compound	space group	case	theory	frequency below which heat is carried (50%) [cm-1]	frequency below which heat is carried (90%) [cm-1]
Y3RuO7	C222_1	at 300 K	r²SCAN	54	316
Pt2Sn3	P6_3/mmc	at 300 K	r²SCAN	43	81
MgNiPt2O6	Cmmm	at 300 K	r2SCAN+U	70	189
BiGeF7	P21	at 300 K	r²SCAN	42	383
ScAlCr2O6	R3	at 600 K	r2SCAN+U	109	280
Tb3CuSiS7	P6_3	at 300 K	r²SCAN	40	92
Mg7FeSi4O16	P-1	at 600 K	r2SCAN+U	99	284
Pt3In2	P6_3/mmc	at 300 K	r²SCAN	37	103
Ca3MgSn2	Ibam	at 600 K	r²SCAN	42	185
AgMnSnS4	Imma	at 300 K	r²SCAN	35	149
CeSe2S	P2_1/m	at 300 K	r2SCAN+rVV10	40	112
SrNi(SO4)2	R-3	at 600 K	r2SCAN+U	67	218
Nd3Si2S8I	C2/c	at 600 K	r²SCAN	33	154
Be2Si2AsP3	C2	at 300 K	r²SCAN	86	179
Ba3Ca3As4P2	P-62m	at 300 K	r2SCAN+rVV10	37	83
LaEr3S6	P2_1/m	at 600 K	r²SCAN	42	103
Ba3Mn2ZrO9	P63/mmc	at 300 K	r2SCAN+U	60	242